Calculated properties

hybrid DFT (HSE06) run on KCoO2 (space group P4/nmm), temperature: 300 (remark: without scattering by spins) finished: lattice thermal conductivity in its best direction at 300 K by the Boltzmann equation in HSE06 = 9.39 W/(m K), mean lattice thermal conductivity with one isotope of each element at 300 K by the Boltzmann equation in HSE06 = 8.01 W/(m K), lattice thermal conductivity along a at 300 K by the Boltzmann equation in HSE06 = 9.39 W/(m K), lattice thermal conductivity along b at 300 K by the Boltzmann equation in HSE06 = 9.39 W/(m K), lattice thermal conductivity along c at 300 K by the Boltzmann equation in HSE06 = 5.10 W/(m K)
hybrid DFT (HSE06) run on AlVO3 (space group R-3), temperature: 300 (remark: without scattering by spins) finished: lattice thermal conductivity in its best direction at 300 K by the Boltzmann equation in HSE06 = 22.76 W/(m K), mean lattice thermal conductivity with one isotope of each element at 300 K by the Boltzmann equation in HSE06 = 21.62 W/(m K), lattice thermal conductivity along a at 300 K by the Boltzmann equation in HSE06 = 21.02 W/(m K), lattice thermal conductivity along b at 300 K by the Boltzmann equation in HSE06 = 21.02 W/(m K), lattice thermal conductivity along c at 300 K by the Boltzmann equation in HSE06 = 22.76 W/(m K)